Formula	Space group	Theory	Result
MgSc$_4$Ir$_2$	R-3m, #166	rMS-RPBEl	unit cell volume (hexagonal axes) 422.8 Å³; number of atoms in the cell 21; volume per atom 20.13 Å³
TaOsSi	Pnma, #62	DFT-r2SCAN	unit cell volume (Z = 4) 177.4 Å³; volume per atom 14.78 Å³
LuFe$_4$Si$_2$	P4$_2$/mnm, #136	DFT-PBEsol	unit cell volume (14 atoms) 176.0 Å³
PbSiCSn	P3m1, #156	DFT-PBE	unit cell volume (4 atoms) 90.33 Å³; volume per atom 22.58 Å³
Rb8SnGeS8	F-43m	MACE-MPA-0 (machine-learned potential)	unit cell volume 2443 Å³; number of atoms in the cell 72
Sr3Mg3Mn2Pt4O18	C2/m	DFT-r2SCAN	unit cell volume 819.0 Å³; number of formula units Z 2
Zr$_2$HfTiO$_8$	Immm, #71	DFT-PBE	unit cell volume (24 atoms) 295.2 Å³
Au$_7$InGa$_3$Rh$_3$O$_{14}$	P-3, #147	DFT-r2SCAN	unit cell volume (56 atoms) 710.1 Å³
C$_{16}$H$_{12}$N$_2$O$_8$	P-1, #2	r2SCAN+rVV10	unit cell volume 716.7 Å³; number of formula units Z 2; volume per atom 9.430 Å³
Sc$_5$GeTe$_4$	I4/m, #87	DFT-r2SCAN	unit cell volume (20 atoms) 494.8 Å³
ZB gallium monoarsenide	-	PET-OMat-S (machine-learned potential)	unit cell volume (Z = 4) 190.6 Å³
Ca$_4$YSe$_5$	I4/mmm, #139	PET-MAD-S 1.6 (machine-learned potential)	unit cell volume 514.8 Å³; number of atoms in the cell 20
Sb$_2$AsS$_2$	C2/m, #12	r2SCAN+D3(BJ)	unit cell volume 488.7 Å³; number of formula units Z 4; volume per atom 24.44 Å³
Cd$_3$S$_2$Se	R3m, #160	r2SCAN+SOC	unit cell volume (hexagonal axes) 476.7 Å³; number of formula units Z 3
AlNi	R-3m, #166	DFT-PBE	unit cell volume (hexagonal axes, 6 atoms) 75.60 Å³
NiRh$_4$Ge$_2$	R-3m, #166	DFT-r2SCAN	unit cell volume (hexagonal axes) 296.7 Å³; number of atoms in the cell 21; volume per atom 14.13 Å³